Computed values

Crystal & Theory & Remark & Result \\
\hline
ML GeS on a TiSe$_{2}$ electrode & r2SCAN+rVV10 & - & unrelaxed W$_{sep}$ 0.322 J/m2; interfacial separation d$_{int}$ 3.146 Å; contact work function 5.518 eV; vacuum level with the sheet relative to that without it -0.263 eV \\
ML MoTe$_{2}$ on a ZrSiTe electrode & r2SCAN+rVV10 & - & unrelaxed W$_{sep}$ 0.292 J/m2; interfacial separation d$_{int}$ 3.744 Å; contact work function 4.914 eV; vacuum level with the sheet relative to that without it -0.039 eV \\
ML PbI$_{2}$ on a 1T-TaSe$_{2}$ electrode & r2SCAN+rVV10 & - & unrelaxed W$_{sep}$ 0.202 J/m2; interfacial separation d$_{int}$ 3.533 Å; contact work function 4.823 eV \\
ML GeS on a Ti(0001) electrode & r2SCAN+rVV10 & the sheet didn't stay whole & unrelaxed W$_{sep}$ 5.248 J/m2; contact work function 4.628 eV; vacuum level with the sheet relative to that without it 0.227 eV \\
ML SnS on a 1T-TaS$_{2}$ electrode & r2SCAN+rVV10 & - & unrelaxed W$_{sep}$ 0.388 J/m2; interfacial separation d$_{int}$ 2.982 Å; contact work function 5.191 eV \\
ML PdSe$_{2}$ on a Ti$_{3}$C$_{2}$Cl$_{2}$ electrode & r2SCAN+rVV10 & - & unrelaxed W$_{sep}$ 0.231 J/m2; interfacial separation d$_{int}$ 3.28 Å; contact work function 4.564 eV; vacuum level with the sheet relative to that without it 0.091 eV \\
ML α-In$_{2}$Se$_{3}$ (tetrahedral In down) on an Ir(110) electrode & r2SCAN+rVV10 & the sheet didn't stay whole & unrelaxed W$_{sep}$ 2.498 J/m2; interfacial separation d$_{int}$ 2.03 Å; contact work function 4.947 eV \\
ML MoTe$_{2}$ on a Bi(0001) electrode & r2SCAN+rVV10 & - & unrelaxed W$_{sep}$ 0.302 J/m2; interfacial separation d$_{int}$ 3.43 Å; contact work function 4.22 eV; vacuum level with the sheet relative to that without it -0.195 eV \\
monolayer WS2 on Pd(111) & r2SCAN+rVV10 & - & unrelaxed W$_{sep}$ 1.249 J/m2; interfacial separation d$_{int}$ 2.296 Å; contact work function 5.337 eV; vacuum level with the sheet relative to that without it -0.471 eV \\
ML PbI$_{2}$ on a TiTe$_{2}$ electrode & r2SCAN+rVV10 & - & unrelaxed W$_{sep}$ 0.189 J/m2; interfacial separation d$_{int}$ 3.723 Å; contact work function 5.031 eV; vacuum level with the sheet relative to that without it -0.101 eV \\
ML MoTe$_{2}$ on a CuZn(110) electrode & r2SCAN+rVV10 & - & unrelaxed W$_{sep}$ 0.680 J/m2; interfacial separation d$_{int}$ 2.723 Å; contact work function 4.823 eV; vacuum level with the sheet relative to that without it -0.633 eV \\
ML GaSe on a NbC(100) electrode & r2SCAN+rVV10 & - & unrelaxed W$_{sep}$ 0.593 J/m2; interfacial separation d$_{int}$ 2.96 Å; contact work function 3.71 eV; vacuum level with the sheet relative to that without it 0.0262 eV \\
ML MoSSe (S side down) on an AuAl$_{2}$(111) electrode & r2SCAN+rVV10 & - & unrelaxed W$_{sep}$ 0.739 J/m2; interfacial separation d$_{int}$ 2.402 Å; contact work function 4.464 eV \\
ML PdSe$_{2}$ on a Pt(111) electrode & r2SCAN+rVV10 & the sheet didn't stay whole & unrelaxed W$_{sep}$ 1.753 J/m2; interfacial separation d$_{int}$ 2.195 Å; contact work function 5.848 eV; vacuum level with the sheet relative to that without it -0.755 eV \\
ML MoSSe (Se side down) on an IrTe$_{2}$ electrode & r2SCAN+rVV10 & - & unrelaxed W$_{sep}$ 0.335 J/m2; interfacial separation d$_{int}$ 3.39 Å; contact work function 5.10 eV; vacuum level with the sheet relative to that without it 0.436 eV \\
ML PdSe$_{2}$ on a PdTe$_{2}$ electrode & r2SCAN+rVV10 & - & unrelaxed W$_{sep}$ 0.319 J/m2; interfacial separation d$_{int}$ 3.07 Å; contact work function 4.80 eV; vacuum level with the sheet relative to that without it -0.0205 eV \\